compound & space group & case & functional & result & experiment \\
\hline
CuLuS2 & P3m1, #156 & - & PET-OMAD-S (machine-learned potential) & frequency of the lowest Γ-point optical mode (negative values denote imaginary frequencies) 75.17 cm^-1; coefficient of linear expansion at 300 K averaged over the three principal axes 7.597 ×10⁻⁶ K⁻¹; basal-plane linear expansion coefficient α⊥ at 300 K 18.19 ×10⁻⁶ K⁻¹; linear expansion coefficient α∥c at 300 K -13.60 ×10⁻⁶ K⁻¹; Grüneisen coefficient at a temperature of 300 K 0.880; Cp at 300 K 93.44 J/(mol K) & - \\
Ni2CaSi2 & I4/mmm, #139 & - & PET-OMAD-S (machine-learned potential) & frequency of the lowest Γ-point optical mode (negative values denote imaginary frequencies) 135.4 cm^-1; coefficient of linear expansion at 300 K averaged over the three principal axes 13.83 ×10⁻⁶ K⁻¹; Grüneisen coefficient at a temperature of 300 K 1.802; Cp at 300 K 113.65 J/(mol K); standard entropy at 298.15 K 131.50 J/(mol K) & - \\
rhombohedral AlF3 & - & - & PET-OMAD-S (machine-learned potential) & coefficient of linear expansion at 300 K averaged over the three principal axes 22.73 ×10⁻⁶ K⁻¹; basal-plane linear expansion coefficient α⊥ at 300 K 32.67 ×10⁻⁶ K⁻¹; linear expansion coefficient α∥c at 300 K 2.848 ×10⁻⁶ K⁻¹; Grüneisen coefficient at a temperature of 300 K 0.737; Cp at 300 K 76.60 J/(mol K); standard entropy at 298.15 K 70.12 J/(mol K) & heat capacity = 74.85 J/(mol K) (α, 298 K), standard entropy = 67 J/(mol K) (298 K) \\
Ir3Ru & Pm-3m, #221 & - & PET-OMAD-S (machine-learned potential) & coefficient of linear expansion at 300 K averaged over the three principal axes 6.463 ×10⁻⁶ K⁻¹; Grüneisen coefficient at a temperature of 300 K 2.544; Cp at 300 K 96.36 J/(mol K); standard entropy at 298.15 K 131.56 J/(mol K) & - \\
osbornite (TiN) & - & - & DFT-PBEsol & coefficient of linear expansion at 300 K averaged over the three principal axes 6.540 ×10⁻⁶ K⁻¹; Grüneisen coefficient at a temperature of 300 K 1.790; Cp at 300 K 37.24 J/(mol K); standard entropy at 298.15 K 29.40 J/(mol K) & linear thermal expansion coefficient = 9.35 10⁻⁶/K (δ, 293 to 1273 K), heat capacity = 37.07 J/(mol K) (rock-salt, 298 K), standard entropy = 7.24 cal/(mol K) (298 K, nonstoichiometric compound) \\
Cd7NiLu & Cmcm, #63 & - & a learned potential, quasi-harmonic to first order, at constant pressure, on a structure that the potential relaxed and DFT didn't & heat capacity at constant pressure at 300 K by a learned potential 229.5 J/(mol K) & - \\
FeLiRb2F6 & Fm-3m, #225 & - & harmonic phonons (r²SCAN+U, with PBE+U's Born charges) & ratio of upper to lower edge of the lowest phonon band gap (r2SCAN+U, 1 if no gap) 1.02; zero-point vibrational energy (ZPVE) calculated with r2SCAN+U 42.7 meV/atom; lattice vibrational entropy at 298 K from r²SCAN+U harmonic phonons 279 J/(mol K); phonon heat capacity at 298 K in the harmonic approximation (r2SCAN+U) 221 J/(mol K) & - \\
Be2CaAs2 & P-3m1, #164 & - & DFT-PBEsol & frequency of the lowest Γ-point optical mode (negative values denote imaginary frequencies) 84.06 cm^-1; coefficient of linear expansion at 300 K averaged over the three principal axes 11.13 ×10⁻⁶ K⁻¹; basal-plane linear expansion coefficient α⊥ at 300 K 10.01 ×10⁻⁶ K⁻¹; linear expansion coefficient α∥c at 300 K 13.37 ×10⁻⁶ K⁻¹; Grüneisen coefficient at a temperature of 300 K 1.219; Cp at 300 K 108.10 J/(mol K) & - \\
NbPtLi2O2 & P-6m2, #187 & - & r²SCAN, harmonic, at constant volume & r²SCAN-calculated harmonic lattice heat capacity Cv at 298 K 117.6 J/(mol K) & - \\
PtSeS & R3m, #160 & - & a learned potential, harmonic, on a structure that the potential relaxed and DFT didn't & first phononic band gap edge ratio from a machine-learned interatomic potential (upper/lower, 1 when there is no gap) 1.2; EZP (ML potential) 39.5 meV/atom; vibrational entropy at 298 K by a learned potential 86.7 J/(mol K) & - \\
Mo2H3 & P-3m1, #164 & - & PET-MAD, harmonic (on a structure that the potential relaxed and DFT didn't) & first phononic band gap edge ratio from a machine-learned interatomic potential (upper/lower, 1 when there is no gap) 2.61; EZP (ML potential) 136.3 meV/atom; vibrational entropy at 298 K by a learned potential 63.5 J/(mol K); constant-volume heat capacity CV at 298 K (MLIP, harmonic approximation) 59.0 J/(mol K) & - \\
Sn2Rb2O3 & R-3m, #166 & - & a learned potential, harmonic, on a structure that the potential relaxed and DFT didn't & first phononic band gap edge ratio from a machine-learned interatomic potential (upper/lower, 1 when there is no gap) 1.74; EZP (ML potential) 39.1 meV/atom; vibrational entropy at 298 K by a learned potential 242.9 J/(mol K) & - \\
MoCoMg2O6 & R3, #146 & - & a learned potential, quasi-harmonic to first order, at constant pressure, on a structure that the potential relaxed and DFT didn't & heat capacity at constant pressure at 300 K by a learned potential 190 J/(mol K) & - \\
face-centered cubic Rh & - & at 10 GPa & PET-OMAD-S (machine-learned potential) & coefficient of linear expansion at 300 K averaged over the three principal axes 7.020 ×10⁻⁶ K⁻¹; Grüneisen coefficient at a temperature of 300 K 2.549; Cp at 300 K 23.51 J/(mol K); standard entropy at 298.15 K 28.04 J/(mol K) & Rh (Fm-3m) at ambient pressure: linear thermal expansion coefficient = 8.3 10⁻⁶/K (273 to 373 K), Grüneisen parameter = 2.29 (298 K), heat capacity = 25.4 J/(mol K) (283 to 373 K, mean over the range); Rh (fcc, Fm-3m) at ambient pressure: standard entropy = 31.8 J/(mol K) (298 K) \\
CsCl-type SiRu & Pm-3m & - & PET-OMAD-S (machine-learned potential) & coefficient of linear expansion at 300 K averaged over the three principal axes 9.691 ×10⁻⁶ K⁻¹; Grüneisen coefficient at a temperature of 300 K 2.422; Cp at 300 K 45.32 J/(mol K); standard entropy at 298.15 K 49.96 J/(mol K) & - \\
MoTi2B6 & R-3m, #166 & - & DFT-PBEsol & coefficient of linear expansion at 300 K averaged over the three principal axes 5.201 ×10⁻⁶ K⁻¹; Grüneisen coefficient at a temperature of 300 K 1.478; Cp at 300 K 138.42 J/(mol K); standard entropy at 298.15 K 95.31 J/(mol K) & - \\